| crystal | space group | case | method | remark | result |
|---|---|---|---|---|---|
| amorphous TiO2 | - | La on Ti's site, mean over sites | HSE06 | this method missed its lab check; a learned potential made the glass; only 1 of 6 sites gave a value | vertical level above valence band (charge -1 to 0) 0.20 eV; vertical level below conduction band (charge -1 to 0) 4.03 eV |
| Cs3Mo6O2(PO4)2(P2O7)4 | P-1 | - | r2SCAN+U | - | spin polarisation of current 100 % |
| Sr3LaTa3O12 | R3m | CB electrons | r2SCAN with spin–orbit coupling | - | highest power factor over relaxation time (300 K) 10 ×10¹⁰ W/(m K² s); highest power factor over relaxation time (600 K) 27 ×10¹⁰ W/(m K² s); highest power factor over relaxation time (900 K) 39 ×10¹⁰ W/(m K² s) |
| Mg8ZnN6 | P6_3/mcm | - | r2SCAN | - | strongest infrared line 406 cm-1; strongest infrared line's intensity 4130 km/mol; total infrared intensity 11874 km/mol; highest polar longitudinal frequency 718 cm-1 |
| Al2SiTe | I-42d | - | AMSET without the carriers' screening of phonons (r2SCAN's bands fitted to HSE06's, with spin-orbit coupling) | - | mobility of holes at 600 K by AMSET 56 cm²/(V s); peak power factor with holes at 600 K by AMSET 32.4 μW/(cm K²); Seebeck coefficient with 10¹⁹ holes per cm³ at 600 K by AMSET 394 μV/K; peak figure of merit with holes at 600 K for an assumed lattice 0.89; mobility of holes at 600 K by AMSET along the second-best axis 60 cm²/(V s); rate at which polar phonons scatter holes in the pure crystal at 600 K 47.8 per ps |
| ordered AgGaTe0.5S1.5 | C2 | Si on the Ga site, in the growth environment that most promotes this defect | r2SCAN with HSE06 band edges | - | formation energy with Fermi level at valence band top (charge +1) -0.42 eV; formation energy with Fermi level at valence band top (charge 0) 1.48 eV; formation energy with Fermi level at valence band top (charge -1) 3.38 eV |
| W on CdS(10-10) | - | - | r2SCAN | - | interface energy 1.46 J/m² |
| film of rhombohedral BaNiF6 (11-20) on orthorhombic Rb2PtS2 (011) | - | - | r2SCAN+rVV10 | - | work of separation 1.09 J/m²; shortest distance across 2.57 Å; interface dipole 4.24 eV |
| Sr2Cu2NiO2Se2 | I4/mmm | - | r2SCAN | - | lowest optical phonon at the zone centre (negative if imaginary) 66.39 cm⁻¹ |
| MnSn2NbO8 | Cmmm | (010) surface, ending in 2 O over MnSn2NbO4 | r2SCAN+U | - | surface energy 1.08 J/m2 |
| GaAl4Sb5 | I-4m2 | - | r2SCAN | - | lowest optical phonon at the zone centre (negative if imaginary) 50.92 cm⁻¹ |
| R-3m KTbS2(10-14) on C2/m Ga2O3(100) | - | - | r2SCAN+rVV10 | - | work of separation 0.466 J/m²; shortest distance across 2.48 Å; interface dipole -0.454 eV |
| Y2CuCo3Ge4 | P-4m2 | neutral B in an interstitial position, cell size N_atoms = 30 | PBEsol | - | largest shift of a host atom 0.366 Å |
| SmAsS | Pnma | - | r2SCAN | - | quadrupole coupling size (S) 4.21 MHz; highest NQR line (S) 2.12 MHz |
| Cu3TaSe2S2 | Cmm2 | at a temperature of 300 K | r2SCAN | - | cubic forces at classical thermal displacements percent of harmonic 19; four phonon percent of heat carrying phonons scattering 12; tunnelling percent of conductivity 1 |
| Nb5Mo4Al | P4/mmm | - | MS-B86bl | - | calculated band gap 0.00 eV |
| SrPd2Zn9 | I4_1/amd | - | r2SCAN | - | states at the Fermi level per eV per atom of its element (Sr 4d) 1.06; states at the Fermi level per eV per atom of its element (Pd 4d) 0.24; states at the Fermi level per eV per atom of its element (Zn 3d) 0.009 |
| K2B2S7 | C2/c | - | HSE06 | - | calculated least direct gap 3.84 eV; calculated band gap with spin-orbit coupling 3.73 eV |
| BiSc2O2 | I4/mmm | - | r2SCAN | - | shear modulus 36 GPa; Young's modulus 94 GPa |
| tetragonal LaNbO4 | - | Eu on the La site, in the growth environment that most promotes this defect | r2SCAN with HSE06 band edges | further charges may be stable | formation energy with Fermi level at valence band top (charge 0) 0.07 eV; formation energy with Fermi level at valence band top (charge -1) 3.63 eV |
| V2SiO7 | Pa-3 | - | r2SCAN | - | nearest neighbours (V–O) 1.68 Å; nearest neighbours (Si–O) 1.76 Å |
| TiRh3 | Pm-3m | - | PET-OMat-S (machine-learned potential) | - | lowest optical phonon at the zone centre (negative if imaginary) 161.8 cm⁻¹ |
| C14H9Cl2NO5 | P-1 | - | HSE06 | - | calculated least direct gap 3.37 eV; calculated band gap with spin-orbit coupling 3.36 eV |
| Cs2MgZn2S4 | C2/m | - | r2SCAN+rVV10 | - | volume 24.6 Å³/atom |